DFT results

1. Ga2AlP2N (Cm): DFT-PBEsol average nearest-neighbor distance at the 4-coordinate N site 2.005 Å